Formula & Space group & Theory & Conventional cell volume (hexagonal axes, 12 atoms) [Å³] & Volume per atom [Å³] \\
\hline
LaNi$_2$Ga & R$\bar{3}$m & PET-OMat-S (machine-learned potential) & 220.0 & 18.34 \\